r²SCAN+rVV10 gives Sn3O4 (tritin tetroxide) in P21/c a cell volume (Z = 2) of 226.0 Å³ and a volume per atom of 16.14 Å³. r²SCAN+D3(BJ)-ATM predicts that the Zr-Ag-In compound ZrAg2In in P4mm has a cell volume (4 atoms) of 77.69 Å³. r2SCAN predicts that WFePd4 in P4/mmm has a cell volume of 87.54 Å³ and a number of formula units Z of 1. PET-OMAD-S (machine-learned potential) predicts that the Cu-Pd-Au compound CuPdAu7 in P312 has a cell volume of 145.0 Å³, a number of formula units Z of 1 and a volume per atom of 16.11 Å³. r²SCAN+U+rVV10 gives Fr4FeSbCl12 in P4/mmm a cell volume of 557.8 Å³ and a number of atoms in the cell of 18. LDA gives NiClI in R3m a cell volume (hexagonal axes, 9 atoms) of 201.2 Å³ and a volume per atom of 22.35 Å³. r2SCAN predicts that the La-Ag-In compound LaAg5In in Pnma has a cell volume of 585.2 Å³ and a number of formula units Z of 4. r²SCAN+SOC predicts that TaHfSi (tantalum hafnium silicide) in Fmmm has a cell volume (Z = 8) of 408.6 Å³. SevenNet-0 (machine-learned potential) gives the Zr-Pd-Cu-Tl compound ZrPdCuTl in F-43m a cell volume of 286.8 Å³ and a number of formula units Z of 4. HSE06 predicts that wurtzite lithium fluoride has a cell volume of 39.96 Å³ and a number of atoms in the cell of 4. PET-OMat-S (machine-learned potential) predicts that MgAg2HfSe4 (magnesium silver hafnium selenide) in I-4 has a cell volume (Z = 2) of 446.2 Å³ and a volume per atom of 27.89 Å³. r2SCAN gives WIr2 in C2/m a cell volume (18 atoms) of 263.5 Å³. HISS predicts that the Ta-W-Co compound Ta5WCo4 in P4/mmm (remark: doubtful: a missing or small moment may come from starting with too little spin, or none) has a cell volume (10 atoms) of 145.9 Å³ and a volume per atom of 14.59 Å³. HSE06+D3 predicts that CaMgP2Te3Se3 in P1 has a cell volume of 291.7 Å³, a number of formula units Z of 1 and a volume per atom of 29.17 Å³. MACE-MPA-0 (machine-learned potential) predicts that Sc2PbSnO6 (scandium lead tin oxide) in R3 has a cell volume (hexagonal axes, Z = 3) of 404.6 Å³ and a volume per atom of 13.49 Å³. PET-MAD-S 1.6 (machine-learned potential) gives In4GaP4As in Imm2 a cell volume of 501.2 Å³, a number of formula units Z of 2 and a volume per atom of 25.06 Å³.